First-principles data

| Formula | Symmetry | Theory | EFG Vzz (Ga) [×10²¹ V/m²] | (Vxx − Vyy)/Vzz at the Ga site | Absolute value of eQV_zz/h at the gallium nucleus [MHz] | Maximum gallium nuclear quadrupole resonance (NQR) frequency [MHz] | EFG Vzz (Sn) [×10²¹ V/m²] | (Vxx − Vyy)/Vzz at the Sn site |
|---|---|---|---|---|---|---|---|---|
| Ga1 O6 Sn1 Ta1 | P-31c | r2SCAN | 0.85 | 0.00 | 3.51 | 1.75 | -0.44 | 0.00 |